Simulation summary

La3CuSnSe7 (space group #173), Mg_La defect, at the chemical potential limit most favorable to the defect | r2SCAN+rVV10 with HSE06 band edges (remark: further charges may be stable) | defect formation energy at mid-gap 0.89 eV